Calculated properties

Ti2Co3Ni2Al3 (P4mm) (+4.5% uniaxial strain along [100]) was studied in PBEsol+DMFT, where its electronic specific heat coefficient equals 24.61 mJ/(mol K²).

Within PBEsol+DMFT, MgScHfFe (#99) is found to have an electronic specific heat coefficient of 9.592 mJ/(mol K²).

Within PBEsol+DMFT, CrRh4 (#87) is found to have an electronic specific heat coefficient of 33.850 mJ/(mol K²).

TiNb2 (#65) was studied in PBEsol+DMFT, where its electronic specific heat coefficient equals 14.118 mJ/(mol K²).

Within PBEsol+DMFT, TiVAs(1 0 1) (#129) (9.5 Å thick layer) is found to have an electronic specific heat coefficient of 11.157 mJ/(mol K²).

Within PBEsol+DMFT, NiRhPdGa (#216) (biaxially strained by +1% in the (001) plane) is found to have an electronic specific heat coefficient of 35.124 mJ/(mol K²).

Within PBEsol+DMFT, FeCoB2 (#44) is found to have an electronic specific heat coefficient of 7.228 mJ/(mol K²).

Ti5NbZn6(0 0 1) (#71) (11.9 Å thick layer) was studied in PBEsol+DMFT, where its electronic specific heat coefficient equals 39.42 mJ/(mol K²).

Within PBEsol+DMFT, Ti6CN2 (#136) is found to have an electronic specific heat coefficient of 12.051 mJ/(mol K²).

Within PBEsol+DMFT, Nb2TaW6 (C2/m) is found to have an electronic specific heat coefficient of 9.162 mJ/(mol K²).

Within PBEsol+DMFT, ScCo2BSi (#42) is found to have an electronic specific heat coefficient of 5.155 mJ/(mol K²).

TaNbGa (#42) was studied in PBEsol+DMFT, where its electronic specific heat coefficient equals 6.765 mJ/(mol K²).

Co3PdNi2 (P2/m) was studied in PBEsol+DMFT, where its electronic specific heat coefficient equals 173.16 mJ/(mol K²).

Within PBEsol+DMFT, BaAg2NbS4 (#23) is found to have an electronic specific heat coefficient of 28.408 mJ/(mol K²).

Within PBEsol+DMFT, AgCu2GaSe4 (#121) is found to have an electronic specific heat coefficient of 16.632 mJ/(mol K²).

CaTaNbIr3 (I4/mmm) was studied in PBEsol+DMFT, where its electronic specific heat coefficient equals 11.790 mJ/(mol K²).

LuRu2P2 (#139) was studied in PBEsol+DMFT, where its electronic specific heat coefficient equals 4.355 mJ/(mol K²).

CuAl2-type iron digermanide (FeGe2) (uniaxial [100] strain of +2%) was studied in PBEsol+DMFT, where its electronic specific heat coefficient equals 34.68 mJ/(mol K²).

Pd2AgSn (#12) was studied in PBEsol+DMFT, where its electronic specific heat coefficient equals 4.908 mJ/(mol K²).

Within PBEsol+DMFT, RhNi3 (#59) is found to have an electronic specific heat coefficient of 49.96 mJ/(mol K²).

BaRuP(1 0 1) (#129) (11.2 Å thick layer) was studied in PBEsol+DMFT, where its electronic specific heat coefficient equals 8.997 mJ/(mol K²).

MnGe2 (#139) was studied in PBEsol+DMFT, where its electronic specific heat coefficient equals 42.39 mJ/(mol K²).

W2Ru7Co (P3m1) was studied in PBEsol+DMFT, where its electronic specific heat coefficient equals 28.67 mJ/(mol K²).

Hf3Zr2NbN6 (#156) was studied in PBEsol+DMFT, where its electronic specific heat coefficient equals 11.36 mJ/(mol K²).